Calculated properties

## Ti2GeSi3 [C2]
DFT-PBEsol results
unit cell volume (12 atoms): 171.1 Å³
volume per atom: 14.26 Å³

## KBi2NbO6 [R3]
WC results
unit-cell volume (hexagonal axes): 474.0 Å³
number of formula units Z: 3

## Al3Cu [Pm-3m]
EAM (force field) results
unit-cell volume (4 atoms): 54.86 Å³

## Sc2CoNi [P4/mmm]
DFT-r2SCAN results
unit cell volume: 62.64 Å³
number of formula units Z: 1
volume per atom: 15.66 Å³

## Pr5Ni19 [R-3m]
DFT-r2SCAN results
conventional cell volume (hexagonal axes): 1038 Å³
number of formula units Z: 3
volume per atom: 14.41 Å³

## ScBiS3 [R3c]
PET-OMAD-S (machine-learned potential) results
unit cell volume (hexagonal axes): 700.9 Å³
number of atoms in the cell: 30

## As3Se4 [R-3m]
r²SCAN+D3(BJ) results
volume of the conventional unit cell (hexagonal axes, Z = 3): 474.9 Å³
volume per atom: 22.61 Å³

## Nb2Au3 [I4/mmm]
PET-MAD-S 1.6 (machine-learned potential) results
unit-cell volume: 175.0 Å³
number of formula units Z: 2